Computed values

Task: estimate the r2SCAN+U result for CuNbO3 (space group #12).
Answer: total spin moment 0.00 μB per formula unit

Q: What does r2SCAN+U give for columbite nickel niobate?
A: The total spin moment is 2.00 μB per formula unit.

Q: What does PBEsol give for TaNi2B2 (space group #139)?
A: The total spin moment is 0.00 μB per formula unit.

Q: What does optB86b-vdW give for CsBr2F (space group #123)?
A: The total spin moment is 0.00 μB per formula unit.

Q: What does r2SCAN give for W2N3 (space group Cm)?
A: The total spin moment is 0.00 μB per formula unit.

Task: estimate the r2SCAN result for LiBa4HgTlF (space group P4/nmm).
Answer: total spin moment 0.35 μB per formula unit

Task: estimate the r2SCAN result for TiWFe4Al2 (space group #160).
Answer: total spin moment 0.00 μB per formula unit

Task: estimate the PBE+D3 result for Sr2YbNbO6 (space group P21/c).
Answer: total spin moment 1.0 μB per formula unit

Task: estimate the HSE06 result for Tl2Sr11Zn23O36 (space group Pm).
Answer: total spin moment 0.00 μB per formula unit

Q: What does r2SCAN give for BiCu2Pd4O8 (space group #139)?
A: The total spin moment is 2.93 μB per formula unit.

Q: What does r2SCAN give for L12 Fe3Ge?
A: The total spin moment is 7.79 μB per formula unit.

Task: estimate the r2SCAN+rVV10 result for Cu2SeS3 (space group #6).
Answer: total spin moment 0.00 μB per formula unit

Q: What does r2SCAN give for LaFePt4 (space group Cmmm)?
A: The total spin moment is 3.79 μB per formula unit.

Q: What does PBE give for MoCr2CoB3 (space group #63)?
A: The total spin moment is 0.00 μB per formula unit.

Q: What does r2SCAN+rVV10 give for Li2ReBr2Cl4 (space group #2) (remark: not the ground state)?
A: The total spin moment is 3.00 μB per formula unit.

Task: estimate the r2SCAN+rVV10 result for AcCdAsSe (space group I-4m2).
Answer: total spin moment 0.00 μB per formula unit

Q: What does GAM give for nickel gallium sulfide (NiGa2S4) (space group #12)?
A: The total spin moment is 0.00 μB per formula unit.

Q: What does BEEF-vdW give for Pt5Ni (space group #65)?
A: The total spin moment is 1.81 μB per formula unit.

Q: What does r2SCAN+rVV10 give for Rb2Pt(CN)4 (space group Imma)?
A: The total spin moment is 0.00 μB per formula unit.

Q: What does r2SCAN give for La2FeNiO6 (space group P21/c)?
A: The total spin moment is 6.0 μB per formula unit.

Task: estimate the PBE result for Pr2NCl3 (space group Ibam) (remark: 4f moments left out).
Answer: total spin moment 0.00 μB per formula unit

Task: estimate the r2SCAN result for GdHgCd2 (space group #63).
Answer: total spin moment 0.00 μB per formula unit

Q: What does vdW-DF2 give for Ca2IrAlO6 (space group #12) (remark: another spin order may be lower)?
A: The total spin moment is 0.91 μB per formula unit.

Q: What does rev-vdW-DF2 give for BiSbF6 (space group #31)?
A: The total spin moment is 0.00 μB per formula unit.